DFT results

According to PET-OMat-S (machine-learned potential), ZnCaGe [P63/mmc] has a unit-cell volume of 130.6 Å³ and a number of formula units Z of 2.
According to r2SCAN meta-GGA, NiZr2 [I4/mcm] has a unit-cell volume of 219.4 Å³ and a number of atoms in the cell of 12.
At the r2SCAN meta-GGA level, In4YSr3 [P4/mmm] shows a unit-cell volume (Z = 1) of 251.8 Å³.
According to HSE06 hybrid DFT, Bi3Co2MnS6 [C2/m] (remark: doubtful) has a unit-cell volume of 493.2 Å³ and a number of atoms in the cell of 24.